First-principles data

MgPt3O8 [R-3m, no. 166] by HSE06+D3(BJ) → unit cell volume (hexagonal axes, Z = 3) 410.2 Å³, volume per atom 11.39 Å³
BaMo2N4 [Pmn21] by r²SCAN → unit cell volume 276.4 Å³, number of formula units Z 2, volume per atom 19.74 Å³
Ca8Mn8TiSi7O32 [Cm, no. 8] by HSE06 → volume of the unit cell 1448 Å³, number of atoms in the cell 112
TlInP2Se6 [P-1, no. 2] by r²SCAN0 → cell volume V 562.6 Å³, number of atoms in the cell 20
CaPd4Si12 [Im-3, no. 204] by r²SCAN → conventional cell volume (34 atoms) 584.5 Å³
Ti3InC [Cmmm, no. 65] by r²SCAN+D3(BJ) → unit cell volume (20 atoms) 309.8 Å³
FeCoPtNi [R3m] by GGA-PBEsol → cell volume (hexagonal axes, Z = 3) 145.4 Å³
RbLiSO [P3m1] by GGA-PBE → cell volume V 187.7 Å³, number of formula units Z 2, volume per atom 23.47 Å³
Bi2PtO6 [P321, no. 150] by r²SCAN+rVV10 → unit cell volume 369.4 Å³, number of atoms in the cell 27
In4SSeTe4 [Pm, no. 6] by r²SCAN+D3(BJ) → unit-cell volume (10 atoms) 292.8 Å³
TaNi6Si4 [P-6m2] by LDA → volume of the conventional unit cell 125.6 Å³, number of atoms in the cell 11, volume per atom 11.42 Å³
Ca4Ag2Ga [R-3m, no. 166] by MACE-MPA-0 (machine-learned potential) → unit cell volume (hexagonal axes) 604.5 Å³, number of formula units Z 3
RbNaMgCdBi2 [Pmm2, no. 25] by GGA-PBEsol → cell volume (6 atoms) 197.8 Å³
Ba2MnAs2 [Ibam, no. 72] by r²SCAN+rVV10 → unit cell volume (20 atoms) 609.4 Å³, volume per atom 30.47 Å³
BaZn [Cmcm] by r²SCAN → volume of the conventional unit cell (8 atoms) 279.0 Å³, volume per atom 34.87 Å³
BaZrWO6 [P312] by HSE06 → volume of the unit cell 142.9 Å³, number of atoms in the cell 9